Calculated properties

Compound  Space group  Method  Result
Ag₂SrGeS₃Se  #4  GGA-PBEsol  cell volume 360.5 Å³; number of atoms in the cell 16; volume per atom 22.53 Å³
La2Hf2O7  Ama2  r²SCAN  cell volume (44 atoms) 619.1 Å³
V₃NbO₈  #8  GGA-PBEsol  cell volume 281.6 Å³; number of atoms in the cell 24; volume per atom 11.73 Å³
PtNiTi₆  #200  r2SCAN+rVV10  cell volume (Z = 1) 121.8 Å³
BaAl4Se7  Pc  r2SCAN+D3  cell volume (24 atoms) 626.9 Å³
chalcopyrite lithium gallium telluride  #122  r2SCAN+D3  cell volume 469.3 Å³; number of formula units Z 4; volume per atom 29.33 Å³
Co₃Cr  #139  MEAM (force field)  cell volume 89.02 Å³; number of formula units Z 2
Fe₂Cu₂Ca₄O₉  #26  r2SCAN+U  cell volume 404.6 Å³; number of formula units Z 2
SrGeCO  #160  GGA-PBE  cell volume (hexagonal axes, Z = 3) 233.2 Å³
cesium hexafluorobromate  #166  r²SCAN  cell volume (hexagonal axes, 24 atoms) 440.0 Å³
ZnZr₄SiC₂  #187  GGA-PBEsol  cell volume 129.5 Å³; number of formula units Z 1
Mg₃Se₂Te  #44  HSE  cell volume 343.7 Å³; number of atoms in the cell 12